{"formula": "Li3CuTe2", "sg": "I-42d", "xc": "r2SCAN meta-GGA", "unit cell volume [Å³]": 514.6, "number of atoms in the cell": 24}
{"formula": "zincblende Sn0.5Ge0.5", "xc": "DFT-LDA", "unit cell volume [Å³]": 226.3, "number of atoms in the cell": 8}
{"formula": "AlSc4Y2N7", "sg": "I4mm", "xc": "PET-OMAD-S+D3(BJ) (machine-learned potential)", "unit cell volume (Z = 2) [Å³]": 323.7}
{"formula": "CdMo2As2", "sg": "R-3", "xc": "r2SCAN+rVV10", "unit cell volume (hexagonal axes) [Å³]": 915.8, "number of atoms in the cell": 45}
{"formula": "Si3GeS4Se4", "sg": "P1", "xc": "r2SCAN+D3(BJ)", "unit cell volume [Å³]": 303.1, "number of formula units Z": 1}
{"formula": "ScBr2I", "sg": "P6_3/mmc", "xc": "PET-OMat-S (machine-learned potential)", "unit cell volume (8 atoms) [Å³]": 268.9, "volume per atom [Å³]": 33.61}
{"formula": "Li2Ba5Sr4", "sg": "Pbam", "xc": "r2SCAN+rVV10", "unit cell volume (22 atoms) [Å³]": 1206}
{"formula": "InCdCrF6", "sg": "P312", "xc": "DFT (PBEsol)", "unit cell volume (9 atoms) [Å³]": 152.4}
{"formula": "Cs2HfBrCl4I", "sg": "I4mm", "xc": "PET-OMat-S+D3(BJ) (machine-learned potential)", "unit cell volume (18 atoms) [Å³]": 621.5}
{"formula": "Cs3Bi2Br9", "sg": "P-3m1", "xc": "rVV10", "unit cell volume (Z = 1) [Å³]": 537.0, "volume per atom [Å³]": 38.36}
{"formula": "In2Ni3PdZr2", "sg": "P-4m2", "xc": "r2SCAN meta-GGA", "unit cell volume (8 atoms) [Å³]": 128.4}
{"formula": "ordered Cd0.75Zn0.25Te", "sg": "P-43m", "xc": "r2SCAN meta-GGA", "unit cell volume (8 atoms) [Å³]": 265.9}
{"formula": "La5Si3", "sg": "I4/mcm", "xc": "DFT (PBE)", "unit cell volume (32 atoms) [Å³]": 894.1}
{"formula": "Al2O3", "sg": "R-3", "xc": "DFT (PBE)", "unit cell volume (hexagonal axes, Z = 6) [Å³]": 274.9, "volume per atom [Å³]": 9.164}
{"formula": "MgCu2SiSe2Te2", "sg": "Fmm2", "xc": "HSE06 hybrid DFT", "unit cell volume [Å³]": 800.2, "number of formula units Z": 4}
{"formula": "La3Zn", "sg": "Pm-3m", "xc": "r2SCAN meta-GGA", "unit cell volume (Z = 1) [Å³]": 121.4, "volume per atom [Å³]": 30.34}
{"formula": "Zn2La2BN3", "sg": "Cmcm", "xc": "r2SCAN meta-GGA", "unit cell volume [Å³]": 2368, "number of atoms in the cell": 160}
{"formula": "NbLa3O7", "sg": "Cmcm", "xc": "DFT (PBEsol)", "unit cell volume [Å³]": 642.4, "number of atoms in the cell": 44}
{"formula": "TaScS4", "sg": "P2/m", "xc": "DFT-LDA", "unit cell volume [Å³]": 116.2, "number of formula units Z": 1}
{"formula": "AlGaN2", "sg": "Pmc2_1", "xc": "MACE-MPA-0 (machine-learned potential)", "unit cell volume [Å³]": 89.47, "number of formula units Z": 2}
{"formula": "Ca2MgIr4P3", "sg": "P-4m2", "xc": "r2SCAN meta-GGA", "unit cell volume [Å³]": 165.1, "number of formula units Z": 1}
{"formula": "L1₀-ordered AuAg", "xc": "PW91", "unit cell volume (Z = 1) [Å³]": 36.23}
{"formula": "HfZrPdAl", "sg": "F-43m", "xc": "DFT (PBEsol)", "unit cell volume (16 atoms) [Å³]": 286.1, "volume per atom [Å³]": 17.88}
{"formula": "zircon-type ScPO4", "xc": "r2SCAN meta-GGA", "unit cell volume (Z = 4) [Å³]": 252.1}